| Compound | Symmetry | Method | Mean electronic permittivity |
|---|---|---|---|
| GeTa(PO4)3 | R3c, No. 161 | r²SCAN | 2.94 |
| GaGeSbSe | P3m1, No. 156 | r²SCAN+rVV10 and r²SCAN | 10.70 |
| Ba2Cu2TeSF2 | P4mm, No. 99 | r²SCAN | 5.59 |
| Nb2Ir2GaSb | I-42d, No. 122 | r²SCAN | 19.80 |